Compound	Space group	Method	Dense L/S contrast of the mask [%]	Best focus (BF) difference between two pitches on the photomask [nm]
La2Ni3Ga	P6_3/mmc, no. 194	Meep, on r2SCAN	95.8	9.6